r2SCAN meta-GGA gives NiRuF6 (space group P312) a conventional cell volume (8 atoms) of 92.47 Å³. r2SCAN meta-GGA gives CaCu$_{4}$Ga$_{8}$ (space group I4/mmm, No. 139) a conventional cell volume of 398.8 Å³, a number of atoms in the cell of 26 and a volume per atom of 15.34 Å³. DFT (PBE) predicts that ScAl3O6 (space group R3) has a conventional cell volume (hexagonal axes, 30 atoms) of 284.2 Å³ and a volume per atom of 9.473 Å³. HSE06 hybrid DFT gives Cu2ZnIn2S5 (space group Cm) a conventional cell volume of 424.8 Å³ and a number of atoms in the cell of 20. r2SCAN meta-GGA gives La$_{2}$HfO$_{4}$ (space group I4/mmm, No. 139) a conventional cell volume (14 atoms) of 234.1 Å³. vdW-DF3-opt2 predicts that Zr2N2S (space group P63/mmc) has a conventional cell volume of 144.4 Å³ and a number of formula units Z of 2. r2SCAN meta-GGA predicts that Fe$_{6}$PbSi (space group P4/mmm, No. 123) (remark: doubtful: it relaxed to a cell whose proportions differ from the given one's by over 8%) has a conventional cell volume (Z = 1) of 104.9 Å³. r2SCAN meta-GGA predicts that BaCu2Ge (space group C2/m) has a conventional cell volume (Z = 2) of 176.2 Å³. r²SCAN+rVV10 predicts that Sc$_{3}$OsC$_{4}$ (space group Immm, No. 71) has a conventional cell volume of 183.2 Å³ and a number of formula units Z of 2. rev-vdW-DF2 predicts that Y$_{4}$RuCu$_{3}$ (space group P4/mmm, No. 123) has a conventional cell volume (8 atoms) of 162.0 Å³ and a volume per atom of 20.25 Å³. r2SCAN meta-GGA gives Sc$_{5}$SeS$_{4}$ (space group R-3m, No. 166) a conventional cell volume (hexagonal axes) of 545.7 Å³, a number of formula units Z of 3 and a volume per atom of 18.19 Å³. r2SCAN meta-GGA predicts that HfZrRu$_{2}$Sb$_{2}$ (space group P-4m2, No. 115) has a conventional cell volume of 125.0 Å³, a number of formula units Z of 1 and a volume per atom of 20.83 Å³.